Computed values

CaIrO3-type sodium magnesium fluoride by r²SCAN => highest zone-centre line's slope with pressure 6.41 cm⁻¹ per GPa, highest zone-centre line's Grüneisen parameter 0.90, slope with pressure of the highest Raman-active line 7.46 cm⁻¹ per GPa, least Grüneisen parameter of a zone-centre line above 50 cm⁻¹ 0.36, bulk modulus under hydrostatic pressure 70 GPa, highest vibration at Γ, without the longitudinal shift 503 cm⁻¹